First-principles data

| formula | space group | system | theory | remark | result |
|---|---|---|---|---|---|
| BaGaAlSe<sub>4</sub> | P4/nbm, no. 125 | - | r2SCAN + SOC | - | valence spin splitting 0.00 meV; valence spin splitting coefficient α 0.00 eV Å; conduction spin splitting 0.00 meV; conduction spin splitting coefficient α 0.00 eV Å |
| amorphous Se<sub>0.6</sub>Ge<sub>0.25</sub>Sb<sub>0.15</sub> | - | - | r2SCAN+rVV10 | a learned potential made the glass | harmonic heat capacity (100 K) 0.211 J/(g K); harmonic heat capacity (150 K) 0.250 J/(g K); harmonic heat capacity (200 K) 0.268 J/(g K); harmonic heat capacity (250 K) 0.278 J/(g K); harmonic heat capacity (300 K) 0.283 J/(g K); harmonic heat capacity (400 K) 0.289 J/(g K) |
| In3AuSb4 | I-42m | on the lattice of In3GaSb4 | DFT-PBEsol | - | lowest optical phonon at the zone centre (negative if imaginary) 33.19 cm⁻¹ |
| LaScTeO<sub>6</sub> | P-31c, no. 163 | T = 600 K | DFT-r2SCAN | - | median free path (heat carriers) 9.3 nm; median speed (heat carriers) 2.7 km/s; median lifetime (heat carriers) 3.5 ps |
| zirconium monosilicide | Pnma, no. 62 | - | DFT-r2SCAN | - | resistivity times mean free path along worst axis 43.3 ×10⁻¹⁶ Ω m² |
| rocksalt scandium nitride | Fm-3m, no. 225 | - | DFT-r2SCAN | - | electron Frohlich coupling 0.541; electron polaron binding 44 meV; electron polaron mass 0.28 m_e; hole Frohlich coupling 0.654; hole polaron binding 54 meV; hole polaron mass 0.48 m_e |
| amorphous O-Al (40 at.% Al, balance O) | - | interstitial gold atom | DFT-HSE06 | this method missed its lab check; a learned potential made the glass; often inside a band | standard deviation over sites of the vertical level above valence band (charge +2 to +3) 0.36 eV; standard deviation over sites of the vertical level above valence band (charge +1 to +2) 0.32 eV |
| AgMnPtO6 | C2/c | - | DFT-r2SCAN | - | mean Bader basin volume (Ag) 13.9 Å³; mean Bader basin volume (Mn) 6.5 Å³; mean Bader basin volume (Pt) 11.6 Å³; mean Bader basin volume (O) 11.3 Å³ |
| IrSi<sub>3</sub>P<sub>3</sub> | P1, no. 1 | - | r2SCAN+rVV10 | - | volume 16.6 Å³ per atom |
| Bi<sub>3</sub>O<sub>4</sub>Br | P4/mmm, no. 123 | - | MACE-MPA-0 (machine-learned potential) | - | bulk modulus 72 GPa |
| D022 Mn<sub>3</sub>Ge | - | - | DFT-r2SCAN | without LO-TO splitting | top optical phonon 277 cm⁻¹ |
| TlCu(BF<sub>4</sub>)<sub>2</sub> | R-3, no. 148 | - | DFT-r2SCAN | - | mean electron mass 0.73 electron masses |
| ScCu<sub>3</sub>Ge<sub>2</sub> | C2/m, no. 12 | - | DFT-r2SCAN | - | colour CIELAB (L*) 78; colour CIELAB (a*) 1; colour CIELAB (b*) 1; colour CIELAB (C*) 2 |
| pyrite-type manganese disulfide | - | neutral vacant sulfur site, μ_S at the S-rich limit | DFT-r2SCAN | - | defect formation energy 1.14 eV |
| In<sub>6</sub>AlAs<sub>6</sub>Bi | R3m, no. 160 | - | DFT-PBEsol | - | energy of formation -0.14 eV per atom |
| SrFePuN<sub>3</sub> | P2<sub>1</sub>/m, no. 11 | - | r2SCAN shifted to the HSE06 gap | - | calculated onset above band gap 0.06 eV; onset of direct absorption at 10 per μm 2.18 eV; direct absorption at 589 nm 8.8 per μm; efficiency of an ideal solar cell 0.5 μm thick by direct absorption 20.9 % |
| UW<sub>4</sub>Te<sub>11</sub>O<sub>48</sub> | P-1, no. 2 | - | r2SCANh | - | calculated band gap with spin-orbit coupling 3.15 eV; density 6.82 g/cm³; energy above competing phases 20 meV/atom |
| scheelite calcium tungstate | - | [001], [110] shear strain component = +2.25% | DFT-r2SCAN | - | calculated smallest direct gap 4.602 eV |
| Sc<sub>5</sub>Ag | Cm, no. 8 | - | DFT-r2SCAN | - | resistivity times mean free path along worst axis 117 ×10⁻¹⁶ Ω m² |
| LaV<sub>3</sub>O<sub>9</sub> (111) | P2<sub>1</sub>/m, no. 11 | top layer half a layer of O, then half a layer of O, half a layer of O and O, from the bulk band edges | DFT-HSE06 | - | surface ionization energy 9.10 eV |
| MoMg<sub>6</sub> | Fm-3m, no. 225 | - | MS-PBEl | - | density of states within about 0.2 eV of the Fermi level 0.988 states/eV per atom |
| Sr2Pd4Ga3Ge | P-4m2 | - | DFT-r2SCAN | - | reflectance (450 nm) 54 %; reflectance (550 nm) 71 %; reflectance (633 nm) 74 %; reflectance (650 nm) 75 % |
| Co<sub>4</sub>Al<sub>3</sub>Ge | Im-3m, no. 229 | - | DFT-r2SCAN | - | density 7.04 g/cm³; energy above competing phases 20 meV/atom; cohesive energy 4.60 eV/atom; states at Fermi level 0.24 per eV per atom |
| KHgSb | P6<sub>3</sub>/mmc, no. 194 | CB electrons | r2SCAN + SOC | The undoped crystal's own electrons and holes change the coefficient by 10 μV/K or more up to 10¹⁸ per cm³ at 300 K, up to 10¹⁹ at 600 K and up to 10¹⁹ at 900 K, and the second set's often at heavier doping and lower temperature too. Those values hang on the gap, and on giving electrons and holes the same relaxation time. r2SCAN usually makes a gap too narrow. HSE06 gives these bands a gap of 0.29 eV | Seebeck coefficient at 900 K (doping 1e+18 per cm³) -105 μV/K; Seebeck coefficient at 900 K (doping 1e+19 per cm³) -128 μV/K; Seebeck coefficient at 900 K (doping 1e+20 per cm³) -115 μV/K |